formula, space group, case, functional, remark, result
orthorhombic RuAsP, "Pmn2_1, #31", -, r2SCAN meta-GGA, -, one-dimensional rms displacement of Ru atoms at 298 K 0.049 angstrom; one-dimensional rms displacement of As atoms at 298 K 0.058 angstrom; one-dimensional rms displacement of P atoms at 298 K 0.059 angstrom
trigonal BaSi2, P-3m1, -, r2SCAN meta-GGA, -, Tc (μ* = 0.10) 0.38 K; Tc (μ* = 0.16) 0.00 K
rhombohedral Al4B6O15, "R3, #146", oxygen self-interstitial, r2SCAN with HSE06 band edges, -, zero-phonon energy for electron capture at a centre of charge -1 4.23 eV; relaxation energy for electron capture in charge state -1 1.61 eV; average phonon energy for electron capture in charge state -1 114 meV; lower limit of the Huang-Rhys parameter for electron capture at q = -1 14.2; classical barrier for electron capture by multiphonon emission at a center of charge -1 1.07 eV; peak photon energy emitted if electron capture by the -1 charge state is radiative 2.62 eV
cubic V4Ni2C, "Fd-3m, #227", -, r2SCAN meta-GGA, -, V/N 11.4 Å3/atom
Ba2NbF8, Cm, -, r2SCAN meta-GGA, -, distance to the convex hull 55 meV/atom; E_coh 5.39 eV atom⁻¹; density 5.08 g/cm³
Tl3UBr2Cl6, C2/m, -, r2SCAN+rVV10, -, magnetic moment on the uranium atom 1.11 μB
Se41Ge32Sb27 glass, -, -, r2SCAN+rVV10, a learned potential made the glass, density 5.17 g/cm³
hexagonal LaYNi4Sn2, "P-6m2, #187", -, r2SCAN meta-GGA, -, volume-specific absorption cross-section σ_abs/V of a small sphere in H₂O (400–700 nm) 23 μm²/μm³; volume-specific absorption cross-section σ_abs/V of a small sphere in H₂O (700–1350 nm) 8.5 μm²/μm³
monoclinic Ag2Mg3Cl8, "C2/m, #12", -, r2SCAN meta-GGA, -, mh* along b 1.2 m_0; hole effective mass along the a axis 3.5 m_0
monoclinic Cs2Rb3ReO6, "C2/m, #12", -, r2SCAN meta-GGA, -, theoretical lowest direct bandgap including spin-orbit interaction 2.62 eV
Co2Ga, Pnma, -, r2SCAN meta-GGA, -, bulk elastic modulus 163 GPa
tetragonal Ba4IrAu, "I4/mcm, #140", -, r2SCAN meta-GGA, -, main component Vzz of the EFG tensor at Ba -1.45 ×10²¹ V/m²; size of the Ba NMR quadrupolar coupling CQ 8.29 MHz; highest NQR transition frequency for Ba 4.45 MHz
tetragonal ThSb2, "P4/nmm, #129", -, r2SCAN+rVV10, -, magnetic moment per atom 0.00 μB per atom
monoclinic NbP2, "C2/m, #12", +2.4% uniaxial strain along [010], r2SCAN+rVV10, -, E_strain 6.768 meV/atom; uniaxial stress (tension positive) 5.365 GPa
hexagonal LaPd3Ga2, "P6/mmm, #191", -, r2SCAN meta-GGA, "metallic, and in good metals electrons carry most of the heat", K/μ 2.43; longitudinal wave speed cL 4.64 km s⁻¹; transverse elastic wave velocity vt 2.39 km s⁻¹; Debye sound velocity vD 2.68 km s⁻¹; Debye temperature TD 303 K; lower limit of lattice thermal conductivity 0.76 W/mK
rhombohedral Ba4Zn2Al, "R-3m, #166", -, MACE-MPA-0 (machine-learned potential), -, G_Hill 11.11 GPa; isotropic Young's modulus in the Voigt–Reuss–Hill (VRH) scheme 27.95 GPa; C11 37.10 GPa; C12 16.28 GPa; C13 10.00 GPa; C33 29.07 GPa
orthorhombic Pb3CdSe4, "Amm2, #38", at 3 GPa, TASK, -, strong-absorption onset (α = 10 μm⁻¹) 2.280 eV; reflectance (589 nm) 38.54 %; 589 nm refractive index 4.266; 193 nm refractive index 1.245; Im(ñ) at 193 nm 2.050
rhombohedral CaZrP2, "R3m, #160", "(11-20) surface plane, 7.6 Å film", DFT-LDA, -, E_vac − E_VBM 4.09 eV
tetragonal CaRh2GaSi, "P4/nmm, #129", -, r2SCAN meta-GGA, -, (ρλ)_max (worst transport axis) 23.1 ×10⁻¹⁶ Ω m²
Ba2ErCl7, P21/c, -, r2SCAN+rVV10, 4f levels left out, theoretical band gap 5.40 eV
monoclinic HfTe3, "P2_1/m, #11", at 300 K, r2SCAN+rVV10, "metallic, and in good metals electrons carry most of the heat; the lattice part leaves out scattering by electrons, so may be too high", "κe at 300 K (Wiedemann–Franz, r2SCAN) 6.1 W/mK; κph ∥ a 3.9 W/mK; lattice thermal conductivity κl in the b direction 6.4 W/mK; lattice thermal conductivity along the c axis 0.85 W/mK"
Sr2GaTaO6, I4/m, holes, HSE06 + SOC, -, Seebeck coefficient at 900 K and a carrier concentration of 1e+18 cm⁻³ 836 uV/K; Seebeck coefficient at 900 K and a carrier concentration of 1e+19 cm⁻³ 637 uV/K; Seebeck coefficient at 900 K and a carrier concentration of 1e+20 cm⁻³ 439 uV/K; Seebeck coefficient at 900 K and a carrier concentration of 1e+21 cm⁻³ 243 uV/K
triclinic Ba13Bi11O36, "P-1, #2", -, r2SCAN meta-GGA, -, N_5d(EF) of Ba in states/(eV·Ba atom) 0.007; N_6s(EF) of Bi in states/(eV·Bi atom) 0.16; N_6p(EF) of Bi in states/(eV·Bi atom) 0.017; N_2p(EF) of O in states/(eV·O atom) 0.15
monoclinic MgZr3Ti, "C2/m, #12", -, r2SCAN meta-GGA, -, stiffness matrix element C11 126 GPa; stiffness matrix element C12 56.6 GPa; stiffness matrix element C13 51.8 GPa; stiffness matrix element C22 138 GPa; stiffness matrix element C23 56.6 GPa; stiffness matrix element C33 138 GPa
monoclinic KGeClF2, "P2_1/m, #11", -, r2SCAN meta-GGA, -, nearest-neighbour Ge–F distance 1.83 angstrom; nearest-neighbour Ge–Cl distance 2.40 angstrom; nearest-neighbour K–F distance 2.72 angstrom
La4Ti3O12, P-1, -, r2SCAN meta-GGA, -, electron density-of-states effective mass 7.7 m_0; effective density of states at the conduction band edge at 300 K 5.4e+20 cm⁻³; E_CB2 − E_CB1 0.03 eV; effective hole mass 8.0 m_0; hole DOS effective mass 8.6 m_0; hole effective density of states (Nv) at 300 K 6.4e+20 cm⁻³
Ge4C, R3m, "+3% biaxial strain in the (0001) plane, other dimensions held", PET-OMat-S (machine-learned potential), without LO-TO splitting, ω_max(Γ) 583 cm-1
tetragonal Ba2MgGe2O7, "P-42_1m, #113", "(101) surface plane, terminated by O (out of GeO), with Ba, 2 O, Ge (out of GeO) and MgO beneath", r2SCAN meta-GGA, -, perpendicular relaxation of the outermost oxygen atoms away from the slab's central plane -0.12 angstrom
tetragonal La2Pd4ZnGe3, "P-4m2, #115", -, r2SCAN meta-GGA, -, number of 3d electrons per zinc atom in filled states 10; DOS-weighted average of E − EF over occupied Zn 3d states -7.52 eV; number of 4s electrons per germanium atom in filled states 1.4; DOS-weighted average of E − EF over occupied Ge 4s states -8.88 eV; number of 4p electrons per germanium atom in filled states 2.9; DOS-weighted average of E − EF over occupied Ge 4p states -2.98 eV
orthorhombic MgBeGeB5, "Cmce, #64", -, r2SCAN meta-GGA, -, density 3.34 g/cm³; energy relative to competing phases 87 meV/atom; E_coh 5.11 eV atom⁻¹
tetragonal PdNi2Ga, "P4/mmm, #123", -, PET-OMat-S (machine-learned potential), -, V/N 12.7 Å3/atom
orthorhombic LaTh3N4, "Cmmm, #65", -, r2SCAN meta-GGA, -, (ρλ)_max (worst transport axis) 14.9 ×10⁻¹⁶ Ω m²